DFT results

crystal & space group & theory & result & measured \\
\hline
AlF3 & Fd-3m, #227 & r2SCAN meta-GGA & crystal density 2.50 g/cm^3; ΔE vs. competing phases 20 meV atom⁻¹; E_coh 5.41 eV atom⁻¹ & AlF3 (R-3c): density = 3.197 g/cm³ (293 K), cohesive energy = 510 kcal/mol (298 K) \\
Al2LaKSi2 & P-3m1, #164 & r2SCAN meta-GGA & G-modulus 35 GPa; Young's modulus 84 GPa & - \\